DFT results

| crystal | symmetry | theory | remark | net moment [μB per formula unit] |
|---|---|---|---|---|
| ThNiSbN | P4/nmm | r2SCAN | - | 0.00 |
| LiCaAlBi2 | P2/m | HSE06 | - | 0.00 |
| Ca₂ZrO₄ | Pbam | r2SCAN | - | 0.00 |
| B19 TiPt | Pmma | HSE06+D3 | in its own antiferromagnetic order | 0.00 |
| BaPd5 | P6/mmm | BEEF-vdW | - | 0.00 |
| KBa2V3O10 | P4/mmm | PBE+U | - | 0.00 |
| BaSbO₂I | Cmcm | r2SCAN+rVV10 | - | 0.00 |
| Ba2AuBi | Fm-3m | r2SCAN+rVV10 | - | 0.00 |
| disodium metasilicate (Na₂SiO₃) | Cmc2₁ | SCAN | - | 0.00 |
| Ga₃AlN₄ | Cmcm | HSE06 | - | 0.00 |
| Y3Co4 | Amm2 | PBE | - | 3.39 |
| CsP | P2₁2₁2₁ | r2SCAN+rVV10 | - | 0.00 |
| GdCoP₂ | P4/nmm | r2SCAN | the magnetic order is undecided | 7.62 |
| NaPb₃ | I4/mmm | r2SCAN | - | 0.00 |
| W5N6 | P63/mcm | r2SCAN | - | 0.00 |
| HfIrBe | P6̄2m | PBEsol | - | 0.00 |
| Np₃Ni₈Zn | R3m | r2SCAN | - | 0.30 |
| Mo₃ReS₅Se₃ | P3m1 | HSE06 | another spin order may be lower | 0.76 |
| CaHf₂O₅ | P2₁/c | r2SCAN | - | 0.00 |
| B19 WIr | - | PBE | - | 0.00 |
| YFeC₂ | Amm2 | r2SCAN | - | 0.00 |
| RhCo | I4₁/amd | LDA | another spin order may be lower | 1.21 |
| CaB₂C₂ | Pbam | HSE06 | - | 0.00 |
| La₃TiAl₂O₉ | P3̄m1 | PBEsol | another spin order may be lower | 0.90 |